First-principles data

compound, space group, method, result
B2NP, P-4m2, r2SCAN, volume of the unit cell 68.84 Å³; number of atoms in the cell 8
MoSb₂, Pnnm, PBEsol, volume of the unit cell 137.8 Å³; number of atoms in the cell 6
rock-salt ZnO, Fm-3m, PBEsol, volume of the unit cell (8 atoms) 78.08 Å³
BeC₂N₂S₂, C2, r2SCAN+rVV10, volume of the unit cell (Z = 2) 205.9 Å³; volume per atom 14.71 Å³
Ni₂ScSi₃, I4/mmm, PBEsol, volume of the unit cell (Z = 4) 333.2 Å³
Ba₄Cl₂Ge₃S₉, P6₃, PBEsol, volume of the unit cell 983.9 Å³; number of atoms in the cell 36
GeYZr, P4/nmm, r2SCAN, volume of the unit cell (6 atoms) 139.4 Å³
O₆RuSrTe, P312, r2SCAN, volume of the unit cell 127.5 Å³; number of formula units Z 1
WC-type HfS, P-6m2, LDA, volume of the unit cell (Z = 1) 32.60 Å³
ordered Hf₀.₅Zr₀.₅Se₂, C2/m, vdW-DF-cx, volume of the unit cell (12 atoms) 298.0 Å³
FeMn₃Mo₂, R3̄m, PET-OMat-S (machine-learned potential), "volume of the unit cell (hexagonal axes, Z = 3) 221.3 Å³"
As2PoTe2, Pnma, r2SCAN+rVV10, volume of the unit cell (20 atoms) 632.4 Å³
Li₄PbPt₂Si, P4̄m2, r2SCAN, volume of the unit cell 117.3 Å³; number of formula units Z 1
CrMo₂N₄Ta, P3̄m1, r2SCAN, volume of the unit cell 77.86 Å³; number of formula units Z 1
Ti2Ta5, R-3m, r2SCAN, volume of the unit cell (hexagonal axes) 373.8 Å³; number of atoms in the cell 21
GaGe₂Y, P4/mmm, SevenNet-0 (machine-learned potential), volume of the unit cell 80.87 Å³; number of formula units Z 1
B1 LaTe, -, BLYP, volume of the unit cell 290.8 Å³; number of atoms in the cell 8
Pd₉SbSc₂, P4/mmm, r2SCAN, volume of the unit cell (12 atoms) 190.2 Å³
α-FeP4, P21/c, HSE06+D3, volume of the unit cell (30 atoms) 411.3 Å³; volume per atom 13.71 Å³
GaIn₁₅S₁₆Te₈, Cm, HSEsol, volume of the unit cell 2457 Å³; number of formula units Z 2; volume per atom 30.71 Å³
Mg₇Mo₁₆O₃₂Sn, I4̄2m, r2SCAN+U, volume of the unit cell (Z = 2) 1379 Å³
AgCl₄CuNa₂, Pmn2₁, r2SCAN+rVV10, volume of the unit cell (Z = 2) 341.8 Å³
Ga₄La₂RhZn₃, P4̄m2, r2SCAN, volume of the unit cell 193.3 Å³; number of formula units Z 1; volume per atom 19.33 Å³
Cd₈Cu₃Pt, Pm3̄m, r2SCAN-L, volume of the unit cell (Z = 1) 252.6 Å³; volume per atom 21.05 Å³
Cl₃Sc, R3̄, SCAN+rVV10, "volume of the unit cell (hexagonal axes, Z = 6) 608.8 Å³; volume per atom 25.37 Å³"
F₆In₂Ti, P3̄m1, PBEsol, volume of the unit cell 142.4 Å³; number of atoms in the cell 9
Pt2Cu, Pnma, r2SCAN, volume of the unit cell 170.5 Å³; number of atoms in the cell 12
wurtzite GaP, P63mc, WC, volume of the unit cell (Z = 2) 82.36 Å³; volume per atom 20.59 Å³
Fe2Mo2O7(SeO3)2·H2O, C2/c, r2SCAN+U, volume of the unit cell (Z = 4) 1089 Å³; volume per atom 12.38 Å³
Cs₂I₆Pt, Fm3̄m, PBE, volume of the unit cell (Z = 4) 1630 Å³
AgAlCu₂, Pmm2, SCAN+rVV10, volume of the unit cell (Z = 1) 53.19 Å³
Li₃O₄Sb, I4/mmm, r2SCAN, volume of the unit cell 145.1 Å³; number of formula units Z 2; volume per atom 9.066 Å³